First-principles data

monoclinic Y₄MnSe₇ [Cm, no. 8]; r2SCAN+rVV10; volume 25 Å3/atom
trigonal Co₂Ga₂Al [P3̄m1, no. 164]; r²SCAN (remark: the magnetic order is undecided); magnetic moment per atom 0.2 μB per atom
tetragonal BaCu₅AuP₂ [P4/mmm, no. 123]; r²SCAN; unscreened free-carrier plasma energy ħω_p 4.18 eV; minimum Drude plasma frequency over polarization directions 3.57 eV; lowest plasmon excitation energy 12.36 eV; solar absorptance αs (opaque) 50 %; daylight transmittance of a 10 nm film 34 %; hyperbolic bandwidth 0.00 eV
tetragonal Ba₂HfO₄ [I4/mmm, no. 139]; r²SCAN; elastic shear modulus 62.2 GPa; E-modulus 159 GPa; Poisson's ratio 0.28; mass density 7.34 g/cc; bulk modulus (K) 119 GPa; universal elastic anisotropy (AU) 0.37
monoclinic InAl₄As₂Sb₃ [Cm, no. 8]; GW (G₀W₀@PBE); calculated direct band gap 1.464 eV
monoclinic C₉H₁₁N₃O₂ [Cc, no. 9]; r2SCAN+rVV10; bulk elastic modulus 12 GPa
tetragonal LiSi₂B (001) surface [P4₂/nmc, no. 137], top layer Li, then Si, from the bulk band edges; HSE06; surface electron affinity (EA) 2.8 eV
Pb3CdSnTe5 [R-3m], R3m order with 14% unlike pairs; PET-MAD-S 1.6 (machine-learned potential); isotropic shear modulus μ (Hill approximation) 14.24 GPa; E_VRH 38.19 GPa; largest normal-mode wavenumber at the simulation cell's Brillouin-zone center 130.1 cm⁻¹; energy relative to the R3m ordering with 29% unlike pairs 1.884 meV/atom; Hill-averaged Poisson ratio 0.341; polycrystalline longitudinal sound velocity 2.812 km s⁻¹